Computed values

Task: estimate the HSE06 hybrid DFT result for a rhombohedral Rh2Sn4Zn(10-11) slab (R-3m) (11.1-Å-thick slab) (remark: doubtful: it includes the strain energy of another functional's geometry).
Answer: surface energy γ 0.88 J/m²

Q: What does PET-OMat-S (machine-learned potential) give for a tetragonal FeRhTi4(101) slab (P4/mmm) (5.7-Å-thick slab)?
A: The surface energy γ is 2.03 J/m².

Q: What does DFT (PBEsol) give for a tetragonal Be4Fe5OsSi6(101) slab (P4/mmm) (spin-restricted)?
A: The surface energy γ is 2.45 J/m².

Q: What does vdW-DF3-opt1 give for a tetragonal ordered In0.2Ga0.8As(100) slab (I-4m2) (8.1-Å-thick slab) (remark: doubtful: it includes the strain energy of another functional's geometry)?
A: The surface energy γ is 0.73 J/m².

Task: estimate the r2SCAN meta-GGA result for the (110) surface of Zr3WN6 (Ia-3).
Answer: surface energy γ 1.46 J/m²

Q: What does r2SCAN meta-GGA give for a trigonal Ge2Sn(10-12) slab (P-3m1) (remark: perhaps lowered by a distortion)?
A: The surface energy γ is 0.85 J/m².

Q: What does r2SCAN+U give for a monoclinic In2MnNiO6(010) slab (P21/c) (O termination above O and InO)?
A: The surface energy γ is 1.56 J/m².

Q: What does r2SCAN meta-GGA give for a tetragonal ordered In0.75Al0.25N(111) slab (I-42m) (remark: may be polar)?
A: The surface energy γ is 2.13 J/m².